Simulation summary

Q: What does r²SCAN give for ruthenium-99 Mössbauer spectra of FeRuIr (No. 44)?
A: The δIS (Ru, rel. to Ru metal) is -0.09 mm/s.

Task: estimate the r²SCAN result for ruthenium-99 Mössbauer spectra of Sc10RuAl3 (No. 194).
Answer: δIS (Ru, rel. to Ru metal) 0.46 mm/s, Ru quadrupole interaction eQV_zz 1.11 mm/s, Vzz at the Ru nucleus 14.3 ×10²¹ V/m² and EFG asymmetry (Ru) 0.00

Q: What does r²SCAN give for ruthenium-99 Mössbauer spectra of RhRuSe4 (No. 14)?
A: The δIS (Ru, rel. to Ru metal) is -0.54 mm/s, the Ru quadrupole interaction eQV_zz is -0.35 mm/s, the Vzz at the Ru nucleus is -4.54 ×10²¹ V/m² and the EFG asymmetry (Ru) is 0.22.

Task: estimate the r²SCAN result for the 99Ru Mössbauer spectrum of SmRu2B2 (Fddd).
Answer: δIS (Ru, rel. to Ru metal) 0.01 mm/s, Ru quadrupole interaction eQV_zz 0.89 mm/s, Vzz at the Ru nucleus 11.5 ×10²¹ V/m² and EFG asymmetry (Ru) 0.63

Q: What does r²SCAN give for ruthenium-99 Mössbauer spectra of La2Ru2Zn2C (No. 12)?
A: The δIS (Ru, rel. to Ru metal) is -0.08 mm/s, the Ru quadrupole interaction eQV_zz is 0.26 mm/s, the Vzz at the Ru nucleus is 3.30 ×10²¹ V/m² and the EFG asymmetry (Ru) is 0.88.